First-principles data

TiRb$_{4}$O$_{4}$ (space group P$\bar{1}$) by DFT (r2SCAN) -> unit-cell volume (18 atoms) 385.7 Å³
IrMnSi (space group Pnma) by DFT-PBE -> cell volume V (12 atoms) 168.8 Å³
Al$_{2}$NbTi (space group Cmmm) by MACE-MPA-0 (machine-learned potential) -> volume of the unit cell (Z = 2) 131.8 Å³
Bi$_{3}$AuNi (space group P2$_{1}$/m) by DFT (LDA) -> volume of the conventional unit cell 236.5 Å³, number of atoms in the cell 10
Mo$_{2}$TaZrSi$_{4}$ (space group Pmm2) by DFT (r2SCAN) -> conventional cell volume (Z = 1) 126.4 Å³
MoTiN$_{2}$ (space group P$\bar{3}$m1) by DFT-PBEsol -> volume of the conventional unit cell (4 atoms) 38.45 Å³, volume per atom 9.612 Å³
Sc3CoNiPt (space group I4/mmm) by hybrid DFT (HSE06) (remark: doubtful) -> conventional cell volume (24 atoms) 403.5 Å³
cubic calcium titanium trioxide by SCAN -> unit cell volume (Z = 1) 57.30 Å³, volume per atom 11.46 Å³